CaFe4As12 (Im-3); r²SCAN; occupation n_3d per Fe atom 7.0; centre of gravity of the occupied Fe 3d states with respect to the Fermi energy -1.63 eV; occupation n_4s per As atom 1.7; centre of gravity of the occupied As 4s states with respect to the Fermi energy -10.91 eV; occupation n_4p per As atom 3.4; centre of gravity of the occupied As 4p states with respect to the Fermi energy -3.44 eV
InIrZr (P6̄2m); r²SCAN; occupation n_5p per In atom 2.3; centre of gravity of the occupied In 5p states with respect to the Fermi energy -3.06 eV